formula, space group, functional, result
CsFe2SnCl8, C2/m, r2SCAN+U+rVV10, DOS at the Fermi level 0.67 per eV per atom
Cs4ThMo4O16, P2/c, r2SCAN meta-GGA, electric field gradient Vzz at Th -25.6 ×10²¹ V/m²; asymmetry parameter η of the Th EFG tensor 0.53; Th quadrupolar coupling constant CQ (absolute value) 1926 MHz; highest ν_NQR(Th) 550 MHz
Rb3AgNp2S6, C2/m, r2SCAN+rVV10, splitting between the top valence band and the next same-spin band 0.00 eV
Y2IrAuIn4, Amm2, r2SCAN meta-GGA, volume per atom 22.3 Å³/atom